Simulation summary

Compound & Symmetry & Case & Functional & Remark & Result \\
\hline
I4mm Pb2ZrTiO6(100) [perovskite (110)] on Pnma Na2S5(110) & - & - & r2SCAN+rVV10 & - & shortest interatomic distance across the interface 2.28 Å \\
ordered Hg$_{0.4}$Mg$_{0.6}$S$_{0.8}$Se$_{0.2}$ & I$\bar{4}$m2 & - & DFT-r2SCAN & - & volume 25 Å³ per atom \\
TiAg$_{2}$Al$_{4}$ & R$\bar{3}$m & - & DFT-r2SCAN & - & calculated density 5.171 g cm⁻³; mean nearest-neighbour (NN) spacing 2.633 Å; a-axis lattice constant 4.364 Å; c-axis length 21.70 Å; Ag-site bond length averaged over the 11 nearest neighbours 2.805 Å \\
C6H14ClNO5 & P21 & - & r2SCAN+rVV10 & - & magnitude of the Cl quadrupole coupling constant 3.47 MHz; highest Cl NQR frequency 1.99 MHz \\
Ti$_{3}$Mo$_{2}$ & R$\bar{3}$m & +1% biaxial strain in the (0001) plane & MACE-MPA-0 (machine-learned potential) & - & lowest optical phonon frequency at Γ (imaginary shown as negative) 166.5 1/cm \\
FrAm(PO$_{4}$)$_{2}$ & C2/m & - & DFT-r2SCAN & - & μ$_{0M}$ 0.21 T \\
ordered BaHf$_{0.5}$Ti$_{0.5}$O$_{3}$ & P4mm & antisite Hf on the Ba sublattice & r2SCAN with HSE06 band edges & further charges may be stable & emission linewidth at 300 K for hole capture by the +1 charge state 0.65 eV \\
Ba$_{2}$AuIn$_{3}$ & Cm & - & DFT-PBEsol & - & volume 30 Å³ per atom \\
CaRh$_{6}$P$_{4}$ & P$\bar{6}$m2 & - & DFT-r2SCAN & - & Poisson's ratio (μ) 0.37; calculated density 8.37 g cm⁻³; bulk modulus 213 GPa \\
Sc$_{2}$Mo$_{4}$Si$_{5}$ & Ibam & - & DFT-r2SCAN & - & Im ε$_{inter}$ at ħω = 3 eV 19; Im ε$_{inter}$ at ħω = 5 eV 11 \\
SmMn6Ge6 & P6/mmm & - & DFT-r2SCAN & - & K$_{0}$ 128 GPa \\
Cu$_{3}$AsSe$_{4}$ & P$\bar{4}$3m & - & DFT-r2SCAN & - & occupied Se 4p band centre relative to E$_{F}$ -3.74 eV \\
CoSe & P-3m1 & - & r2SCAN+rVV10 & - & average electron effective mass 2.40 mₑ \\
KGdPdO3 & C2/m & - & DFT-r2SCAN & - & K$_{0}$ 86 GPa \\
NiHfBr$_{6}$ & P$\bar{3}$1c & - & r2SCAN+U+rVV10 & - & hole eff. mass (ab plane) 2.2 mₑ; m$_{h}$* along c 13 mₑ \\
amorphous Cu72Nb28 & - & - & DFT-r2SCAN & a learned potential made the glass; the alloy has partly unmixed & harmonic heat capacity at 500 K 0.340 J g⁻¹ K⁻¹; harmonic heat capacity at 600 K 0.343 J g⁻¹ K⁻¹ \\